DFT results

1. HfB2 (0001) (P6/mmm)/MgCl2 (0001) (P-3m1): r2SCAN+rVV10 with HSE06 band edges (remark: this method failed a lab check: a barrier's change between two metals on one substrate) n-type Schottky barrier 4.03 eV, p-type Schottky barrier 2.97 eV
2. MgAgAs-type LuNiSb: r²SCAN (remark: signs depend on the cell's orientation) electronic contribution to the electro-optic coefficient r41 3.08 pm/V
3. Ta-Pd-Ga compound TaPd9Ga2 (space group P4/mmm, No. 123): r²SCAN elastic modulus c11 247 GPa, elastic modulus c12 163 GPa, elastic modulus c13 154 GPa, elastic modulus c33 233 GPa, elastic modulus c44 90.9 GPa, elastic modulus c66 97.2 GPa
4. Hf3PtS4Te4 (space group P2/m, No. 10): r2SCAN+D3(BJ) ΔH_f -1.03 eV/atom
5. Lu-Sc-In compound LuScIn (space group P63/mmc, No. 194): r²SCAN Lu magnetic moment 0.21 μB, Sc magnetic moment 0.26 μB, In magnetic moment -0.04 μB
6. β-Ga2O3 (001) with a HfRu overlayer: r2SCAN with HSE06 band edges (remark: this method failed its lab check) n-type Schottky barrier -0.05 eV, p-type Schottky barrier 4.24 eV
7. brownmillerite-type dicalcium ferrite: r2SCAN+U principal EFG component V_zz at the Ca site 2.91 ×10²¹ V/m², asymmetry parameter of the electric field gradient at Ca 0.45, modulus of the calcium nuclear quadrupole coupling e²Qq/h 2.88 MHz, highest-frequency Ca NQR line 0.603 MHz
8. ZrSi2 (010) (Cmcm)/Sr2In2O5 (100) (Ima2): r2SCAN+rVV10 with HSE06 band edges (remark: this method failed a lab check: a barrier's change between two metals on one substrate) n-type Schottky barrier 0.70 eV, p-type Schottky barrier 1.59 eV
9. LaHfCu (space group P4/nmm): r²SCAN distance between the nearest hafnium and copper atoms 2.75 angstrom, distance between the nearest lanthanum and copper atoms 3.21 angstrom
10. Ca-Zn compound Ca2Zn3 (space group P-3m1, No. 164): rSCAN (remark: doubtful: it includes the strain energy of another functional's geometry) ΔH_f -0.19 eV/atom
11. HfTi3In2C2 (hafnium titanium indium carbide) (space group P3m1, No. 156): r²SCAN unscreened free-carrier plasma energy ħω_p 3.70 eV, smallest eigenvalue of the unscreened plasma frequency tensor 1.73 eV, energy of the lowest plasmon mode 14.96 eV, α_s (opaque sample) 48 %, daylight transmittance of a 10 nm film 23 %, hyperbolic bandwidth 0.00 eV
12. nickel(II) selenide (NiSe) (space group C2/m, No. 12): r2SCAN+rVV10 ΔH_f -0.17 eV/atom; vs experiment: NiSe (phase not stated): formation enthalpy = -74.893 kJ/mol
13. Co-Li-Sn compound Co2LiSn (space group Fm-3m, No. 225), cell parameters taken from Co2FeSn: PBEsol net magnetic moment μ 0.00 μ_B/atom
14. Nb2MoSe4Te2 (space group P3m1): vdW-DF density of states within about 0.2 eV of the Fermi energy 0.831 states/eV per atom
15. a-Si0.82Al0.18OxNy (N/(N+O) = 0.68): r2SCAN with HSE06's shift (remark: a learned potential made the glass) theoretical Tauc band gap 4.918 eV, refractive index n at λ = 633 nm 1.892
16. Mg2Ti3O8 (space group C2/m): r²SCAN elastic modulus c11 248 GPa, elastic modulus c12 67.0 GPa, elastic modulus c13 111 GPa, elastic modulus c22 324 GPa, elastic modulus c23 124 GPa, elastic modulus c33 257 GPa